Simulation summary

cubic double perovskite Ba2ZnWO6 was studied in PET-OMat-S (machine-learned potential), where its average lattice thermal conductivity at 300 K equals 3.279 W m⁻¹ K⁻¹ and its direction-averaged lattice contribution to the thermal conductivity at 300 K with every element isotopically pure equals 3.298 W m⁻¹ K⁻¹.